Computed values

## trigonal SrLa2Al3O9 [P-3m1]
DFT-r2SCAN results
cell volume V: 163.5 Å³
number of atoms in the cell: 15

## wurtzite BP
GFN1-xTB (tight binding) results
cell volume V (4 atoms): 47.93 Å³

## AgTiO2F [I212121]
HSE06+D3 results
cell volume V: 226.6 Å³
number of atoms in the cell: 20

## Ba4Sb2O [I4mm]
SG4 results
cell volume V (14 atoms): 491.8 Å³
volume per atom: 35.13 Å³

## cubic NiSi [Fm-3m]
optB86b-vdW results
cell volume V: 105.5 Å³
number of formula units Z: 4

## Ge5C [Imm2]
r²SCAN-L results
cell volume V (Z = 2): 227.9 Å³
volume per atom: 18.99 Å³

## cubic La6In2N [Fm-3m]
DFT-PBEsol results
cell volume V (Z = 4): 1028 Å³

## D022 NbAl3 [I4/mmm]
DFT-PBEsol results
cell volume V (Z = 2): 125.2 Å³

## monoclinic WPtPd2Si4 [Pm]
BLYP results
cell volume V: 130.3 Å³
number of formula units Z: 1
volume per atom: 16.29 Å³

## rhombohedral CdHgSSe [R3m]
DFT-PBEsol results
cell volume V (hexagonal axes): 322.2 Å³
number of formula units Z: 3

## YIr2BeB [Fdd2]
DFT-PBE results
cell volume V (Z = 8): 614.0 Å³

## monoclinic CsRbSn2Cl6 [C2/c]
r²SCAN+rVV10 results
cell volume V: 1510 Å³
number of formula units Z: 4

## triclinic Ba2CeBiO6 [P-1]
DFT-r2SCAN results
cell volume V: 338.4 Å³
number of atoms in the cell: 20

## Ba2N6BrF [Pm]
DFT-HSE06 results
cell volume V: 197.1 Å³
number of formula units Z: 1

## trigonal Sr2TiVTe6 [P-3m1]
DFT-PBEsol results
cell volume V: 288.2 Å³
number of atoms in the cell: 10

## triclinic C14H10FN3O [P-1]
r²SCAN+rVV10 results
cell volume V: 553.3 Å³
number of atoms in the cell: 58

## rhombohedral CoAlO3 [R-3]
r²SCANh results
cell volume V (hexagonal axes, 30 atoms): 253.2 Å³

## tetragonal Ta2NbC3 [I4/mmm]
PET-OMAD-S (machine-learned potential) results
cell volume V: 131.6 Å³
number of formula units Z: 2

## Nb3N4 [Fd-3m]
DFT-r2SCAN results
cell volume V (56 atoms): 676.5 Å³

## LiSr2Hg [Amm2]
r²SCAN+rVV10 results
cell volume V (Z = 2): 276.8 Å³

## monoclinic Nb4CN3 [P2/m]
r²SCAN+SOC results
cell volume V (8 atoms): 86.13 Å³

## triclinic CsReF6 [P-1]
DFT-r2SCAN results
cell volume V (Z = 1): 143.4 Å³

## orthorhombic Si2CGe [Pmn21]
MACE-MPA-0 (machine-learned potential) results
remark: doubtful: it relaxed to a cell whose proportions differ from the given one's by over 8%
cell volume V (8 atoms): 117.4 Å³

## tetragonal MgMnPd4Au2N2 [I4/mmm]
DFT-HSE06 results
remark: not the ground state
cell volume V: 278.1 Å³
number of formula units Z: 2